First-principles data

- IrAu3 (Pm-3m): SOGGA cell volume 63.91 Å³, number of formula units Z 1
- RhZrTe2 (#14): r2SCAN+rVV10 cell volume (Z = 4) 407.5 Å³
- Sr3CrN4 (#61): DFT (r2SCAN) cell volume (64 atoms) 1091 Å³, volume per atom 17.05 Å³
- SnSi5C6 (#157): DFT (PBE) cell volume 136.5 Å³, number of atoms in the cell 12, volume per atom 11.37 Å³
- calcite CaCO3: DFT (r2SCAN) cell volume (hexagonal axes) 370.3 Å³, number of formula units Z 6
- PbSi7C8 (#216): DFT (r2SCAN) cell volume (64 atoms) 715.6 Å³, volume per atom 11.18 Å³
- AgAuI2 (#12): B1WC cell volume (8 atoms) 255.0 Å³
- CrPd8 (#139): MACE-MPA-0 (machine-learned potential) cell volume (18 atoms) 274.6 Å³
- HfZrSe4 (#10): r2SCAN+D3(BJ) cell volume 155.8 Å³, number of formula units Z 1, volume per atom 25.97 Å³
- Bi2SO6 (#64): TPSS cell volume (36 atoms) 429.4 Å³
- ZrTa2W2Cr (#12): DFT (r2SCAN) cell volume 206.7 Å³, number of atoms in the cell 12
- BeBrCl (#55): r2SCAN+rVV10 cell volume (12 atoms) 290.0 Å³, volume per atom 24.16 Å³
- Lu6P3As2Bi (C2/m): DFT (r2SCAN) cell volume 553.5 Å³, number of formula units Z 2
- Y5ZrN6 (#12): SevenNet-0 (machine-learned potential) cell volume (24 atoms) 343.9 Å³, volume per atom 14.33 Å³
- YLuZr6Cu4 (#107): MACE-MPA-0 (machine-learned potential) cell volume (24 atoms) 494.4 Å³
- PtZn2Cu4 (I4/mmm): vdW-DF-cx cell volume 194.7 Å³, number of atoms in the cell 14
- α-Co3Sn2: DFT (r2SCAN) cell volume 306.0 Å³, number of formula units Z 4
- In2Sc3Ga2P7 (#107): DFT (r2SCAN) cell volume 535.1 Å³, number of formula units Z 2
- CuHg2GaSe3S (#8): r2SCAN+SOC cell volume 390.9 Å³, number of formula units Z 2
- CoIrNiSi6 (#156): MACE-MPA-0 (machine-learned potential) cell volume 125.9 Å³, number of formula units Z 1
- Pb2Au4O8(O2) (#13): r2SCAN+rVV10 cell volume 492.2 Å³, number of formula units Z 2, volume per atom 15.38 Å³
- chalcopyrite CuAlTe2: CHGNet 0.3.0 (machine-learned potential) cell volume (16 atoms) 447.2 Å³
- ThO2 (#136): SevenNet-l3i5 (machine-learned potential) cell volume 105.3 Å³, number of formula units Z 2
- LuZrFe8B2 (#191): DFT (r2SCAN) cell volume (12 atoms) 150.4 Å³